When triclinic SnAg2BaSeS3 (P1, No. 1) is calculated with r2SCAN with spin–orbit coupling (remark: The undoped crystal's own electrons and holes change the coefficient by 10 μV/K or more up to 10¹⁸ per cm³ at 900 K, and the second set's often at heavier doping and lower temperature too. Those values hang on the gap, and on giving electrons and holes the same relaxation time. r2SCAN usually makes a gap too narrow. HSE06 gives these bands a gap of 1.21 eV), the undoped Seebeck coefficient with scattering by density of states (600 K) is -284 μV/K and the undoped Seebeck coefficient with scattering by density of states (900 K) is -176 μV/K.

When cubic YbPo (Fm-3m, No. 225) is calculated with r2SCAN with spin–orbit coupling (remark: The undoped crystal's own electrons and holes change the coefficient by 10 μV/K or more up to 10²¹ per cm³ at 300 K, up to 10²¹ at 600 K and up to 10²¹ at 900 K, and the second set's often at heavier doping and lower temperature too. Those values, of which some even have their sign reversed, hang on the overlap, and on giving electrons and holes the same relaxation time. r2SCAN can close a real gap. HSE06 gives these bands a gap of 0.45 eV; The holes are so heavy that they may hop rather than move in bands, which the calculation assumes), the undoped Seebeck coefficient with scattering by density of states (300 K) is -115 μV/K, the undoped Seebeck coefficient with scattering by density of states (600 K) is -76 μV/K and the undoped Seebeck coefficient with scattering by density of states (900 K) is -64 μV/K.